DFT-r2SCAN predicts that Rh5Mn3B2 in P4/mbm, #127 has a net magnetic moment of 0.0 μB/atom.
DFT-r2SCAN predicts that Hg10Zn6MoO18B in P1, #1 (remark: the magnetic order is undecided) has a net magnetic moment of 0.0 μB/atom.